Computed values

Na3DyY2S6 in C2/m
functional: r2SCAN
cell volume (24 atoms): 542.9 Å³
volume per atom: 22.62 Å³

AlBiCl6 in R-3, rhombohedral
functional: LDA
cell volume (hexagonal axes): 545.9 Å³
number of formula units Z: 3

alpha-alane (AlH3)
functional: MACE-MPA-0+D3(BJ) (machine-learned potential)
cell volume (hexagonal axes, Z = 6): 204.3 Å³

AlGa3P4 in P-43m
functional: r2SCAN
cell volume: 162.7 Å³
number of formula units Z: 1

TaTiGe2 in Pmm2, orthorhombic
functional: PBEsol
cell volume (Z = 1): 64.25 Å³

BeHF in I212121, orthorhombic
functional: r2SCAN+D3(BJ)
cell volume: 119.3 Å³
number of formula units Z: 4

Zr2HfBa3O9 in P-3m1, trigonal
functional: r2SCAN
cell volume: 221.6 Å³
number of atoms in the cell: 15
volume per atom: 14.77 Å³

AlIn2Cu3O6 in C2/m, monoclinic
functional: PBEsol
cell volume (Z = 2): 296.8 Å³
volume per atom: 12.37 Å³

Hg4SSeTe2 in Pm
functional: revPBE+D3(BJ)
cell volume: 247.9 Å³
number of atoms in the cell: 8

Mg2PuSi2 in I4/mmm, tetragonal
functional: PBE
cell volume (Z = 2): 203.1 Å³
volume per atom: 20.31 Å³

Lu2ZrN3 in P-3m1
functional: PBEsol
cell volume: 74.93 Å³
number of formula units Z: 1
volume per atom: 12.49 Å³

PtTaSe4 in P2/m, monoclinic
functional: PBE+D3(BJ)
cell volume: 130.2 Å³
number of formula units Z: 1
volume per atom: 21.70 Å³

RhCoFeSbAs4 in Cmc21, orthorhombic
functional: r2SCAN+rVV10
cell volume: 545.0 Å³
number of formula units Z: 4

Bi2O2S in P-3m1, trigonal
functional: vdW-DF-cx
cell volume: 94.13 Å³
number of atoms in the cell: 5
volume per atom: 18.83 Å³

Ni2Ag5 in C2/m
functional: HSE06
cell volume (Z = 2): 217.9 Å³

Ca3BaTe4 in P4/mmm, tetragonal
functional: HSE06
cell volume: 285.0 Å³
number of formula units Z: 1
volume per atom: 35.63 Å³

V2Ni2O7 in P21/c, monoclinic
functional: r2SCAN+U
cell volume: 499.8 Å³
number of atoms in the cell: 44

Zr5Ru3 in P4/mmm
functional: r2SCAN
cell volume: 148.8 Å³
number of atoms in the cell: 8

α-Sm
functional: r2SCAN+D4
cell volume (hexagonal axes, 9 atoms): 307.2 Å³

ZnScGe in P-62m, hexagonal
functional: rSCAN
cell volume (9 atoms): 156.1 Å³

AuCu2 in P-3m1
functional: r2SCAN
cell volume: 41.61 Å³
number of formula units Z: 1

Ga2CuSr3 in C2/c, monoclinic
functional: r2SCAN
cell volume (Z = 4): 721.7 Å³
volume per atom: 30.07 Å³

Au7Mn in I4/mmm, tetragonal
functional: r2SCAN
cell volume (16 atoms): 276.2 Å³
volume per atom: 17.26 Å³

GaNi4Ce in Cmmm, orthorhombic
functional: r2SCAN
cell volume: 167.5 Å³
number of formula units Z: 2